First-principles data

Y5W2O12 (C2/m) / r²SCAN, with faces that a learned potential relaxed and DFT didn't / formation energy of a 5 nm nanoparticle from MLIP-relaxed slabs (no DFT relaxation): -3.219 eV/atom
Sc3Sb5O12 (I-43m) / r²SCAN, with faces that a learned potential relaxed and DFT didn't / formation energy of a 5 nm nanoparticle from MLIP-relaxed slabs (no DFT relaxation): -2.204 eV/atom